We ran PBEsol on HSE06 bands+SOC on rhombohedral AlScN$_{2}$ (space group #166) and found that its electron mobility at 300 K (mean over directions) is 516.6 cm²/(V s), its electron mobility at 300 K (in the basal plane) is 504.3 cm²/(V s), its electron mobility at 300 K (along c) is 541.3 cm²/(V s), its hole mobility at 300 K (mean over directions) is 326.3 cm²/(V s), its hole mobility at 300 K (in the basal plane) is 179.7 cm²/(V s) and its hole mobility at 300 K (along c) is 619.4 cm²/(V s).
When the (001) surface plane of monoclinic Zr$_{3}$Sc$_{2}$Te$_{10}$ (space group #12) is calculated with DFT-PBE, the work function is 5.40 eV.
We ran G0W0 from r2SCAN on monoclinic K$_{4}$B$_{18}$H$_{28}$ (space group #12) and found that its calculated least direct gap by G0W0 with spin-orbit coupling is 8.32 eV and its calculated excess of the least direct gap over the band gap by G0W0 with spin-orbit coupling is 0.09 eV.
We ran DFT-PBEsol on rocksalt CsF and found that its electron effective mass is 0.40 m_e.
We ran DFT-PBEsol on orthorhombic ZnMgSSe (space group #25) ((010) biaxial strain, ε = +2.4%) and found that its volume is 23.0 Å³/atom.
We ran DFT-r2SCAN on O1-NiO$_{2}$ and found that its density is 4.90 g/cm³, its energy above competing phases is 12 meV/atom and its cohesive energy is 4.33 eV/atom.
When monoclinic ZrSeS$_{2}$ (space group #11) (gap: HSE06, wavelength: 589, thickness: 500) is calculated with r2SCAN+rVV10 with independent particles and HSE06's gap, the electronic permittivity by independent particles is 8.09.
As measured, Al0.5In0.5N (alloy, wurtzite, P63mc) has an optical gap of 2.56 eV (film, sputtered on sapphire, degenerate n-type 10^20-10^21 cm-3, Burstein-Moss shifted). We ran revPBE on trigonal AlInN$_{2}$ (space group #156) and found that its calculated band gap is 1.09 eV.
When neutral O in an interstitial position in orthorhombic MoW$_{2}$NbSe$_{8}$ (space group #25) (periodic cell with 24 atoms) is calculated with DFT-PBE, the density of states within about 0.4 eV of the Fermi level is 0.091 states/eV per atom.
When monoclinic In$_{4}$Se$_{3}$S (space group #8) is calculated with PBE+D3(BJ), the volume is 28.5 Å³/atom.
When SrCaCd4P4 (space group C2/m) is calculated with DFT (LDA), the formation energy is -0.62 eV/atom.
We ran PET-OMAD-S (machine-learned potential) on trigonal Li$_{5}$NaSb$_{2}$ (space group #156) and found that its transverse speed of sound in a polycrystal is 2.554 km/s and its elastic Debye temperature is 305.1 K.